{"formula": "Rb2Sb3Te6", "sg": "C2/m", "xc": "a learned potential, harmonic, at constant volume, without any electrons' part, on a structure that the potential relaxed and DFT didn't", "harmonic phonon heat capacity at 298 K calculated with a machine-learned potential [J/(mol K)]": 270}
{"formula": "tetragonal AgBaTeF", "sg": "P4/nmm, No. 129", "xc": "a learned potential, harmonic, at constant volume, without any electrons' part, on a structure that the potential relaxed and DFT didn't", "harmonic phonon heat capacity at 298 K calculated with a machine-learned potential [J/(mol K)]": 96.0}